Computed values

hybrid DFT (HSE06) gives Ti migration by the interstitial mechanism in GaAs (zinc-blende, charge +1, unpaired electrons: 3) a migration barrier (in all three dimensions) of 1.58 eV.